DFT results

With PET-OMAD-S (machine-learned potential), we obtain for Al$_{2}$In$_{3}$N$_{6}$Sc (space group Cm, no. 8) a volume of the unit cell of 323.9 Å³ and a number of atoms in the cell of 24.
With rVV10, we obtain for Ge$_{2}$SSe (space group Pmc2$_{1}$, no. 26) a volume of the unit cell of 189.6 Å³ and a number of formula units Z of 2.
Calculations on FeGaMn$_{2}$ (space group P4/mmm, no. 123) with DFT-PBEsol yield a volume of the unit cell of 46.38 Å³ and a number of formula units Z of 1.
With DFT-PBEsol, we obtain for CSi$_{7}$ (space group P$\bar{4}$m2, no. 115) a volume of the unit cell of 138.1 Å³ and a number of formula units Z of 1.
Calculations on Hf4Co (space group Ibam) with DFT-PBEsol yield a volume of the unit cell (Z = 4) of 387.0 Å³ and a volume per atom of 19.35 Å³.
Calculations on Hg4SiO4 (space group P-1) with r2SCAN+rVV10 yield a volume of the unit cell of 629.3 Å³ and a number of atoms in the cell of 36.
With SevenNet-0 (machine-learned potential), we obtain for Ba$_{2}$NbO$_{6}$Ti (space group P4/mmm, no. 123) a volume of the unit cell of 137.8 Å³ and a number of formula units Z of 1.
With DFT (LDA), we obtain for BGaSb$_{2}$ (space group R3m, no. 160) a volume of the unit cell (hexagonal axes, Z = 3) of 269.1 Å³.